DFT results

crystal & space group & functional & unit cell volume (Z = 1) [Å³] \\
\hline
BaGeMg4Si2 & P4/mmm, No. 123 & r2SCAN & 183.7 \\